Calculated properties

| formula | symmetry | functional | result |
|---|---|---|---|
| ZrCo2Ga3 | P6/mmm | r2SCAN with spin–orbit coupling | Co orbital moment for magnetization along the b axis 0.042 Bohr magnetons; μ_orb of Co (spins ∥ [210]) 0.046 Bohr magnetons |
| Pt₂IrNi₂ | R3̄m | r2SCAN with spin–orbit coupling | Ni orbital magnetic moment (spin quantization axis along c) 0.061 Bohr magnetons |
| CrGaPdO₆ | P4₂nm | r2SCAN with spin–orbit coupling | Cr orbital magnetic moment (spin quantization axis along c) -0.026 Bohr magnetons; orbital magnetic moment of chromium with spins along the a axis -0.020 Bohr magnetons |
| WCrBiO₆ | P4₂nm | r2SCAN with spin–orbit coupling | Cr orbital magnetic moment (spin quantization axis along c) -0.036 Bohr magnetons; W orbital magnetic moment (spin quantization axis along c) -0.001 Bohr magnetons; orbital magnetic moment of chromium with spins along the a axis -0.039 Bohr magnetons; orbital magnetic moment of tungsten with spins along the a axis -0.004 Bohr magnetons |
| AuPd₆Rh | P4/mmm | r2SCAN with spin–orbit coupling | Au orbital magnetic moment (spin quantization axis along c) 0.029 Bohr magnetons; orbital magnetic moment of gold with spins along the a axis 0.024 Bohr magnetons |
| CrGeON | Pmc2₁ | r2SCAN with spin–orbit coupling | Cr orbital magnetic moment (spin quantization axis along c) -0.023 Bohr magnetons; orbital magnetic moment of chromium with spins along the a axis -0.018 Bohr magnetons |
| PdCoFe₂N | P4/mmm | r2SCAN with spin–orbit coupling | Co orbital magnetic moment (spin quantization axis along c) 0.070 Bohr magnetons; N orbital magnetic moment (spin quantization axis along c) 0.003 Bohr magnetons; orbital magnetic moment of cobalt with spins along the a axis 0.058 Bohr magnetons |
| V₂GeN | R3̄m | r2SCAN with spin–orbit coupling | V orbital magnetic moment (spin quantization axis along c) -0.014 Bohr magnetons; μ_orb of V (spins ∥ [110]) -0.014 Bohr magnetons |